{"compound": "Si₁₀GeC", "space_group": "Cm", "method": "optB88-vdW", "remark": "doubtful: it includes the strain energy of another functional's geometry", "energy of mixing ΔE_mix (reference states: Si₅C and Si₅Ge, both in space group P3m1) [meV atom⁻¹]": -1.874}